Computed values

With r²SCAN, we obtain for TlNpO3 (Pm-3m) a magnetic moment of 0.00 μB/formula unit.
With r2SCAN+rVV10, we obtain for Ca2 O1 Sb2 Sr2 (I4/mmm, #139) a total magnetic moment per formula unit of 0.00 μB.
With r2SCAN+rVV10, we obtain for Cu1 K1 Te3 Zr1 (Cmcm, #63) a magnetic moment of 0.00 μB per formula unit.
With r²SCAN, we obtain for Co1 Rh2 Se4 (C2/m, #12) a magnetic moment of 0.00 μB/formula unit.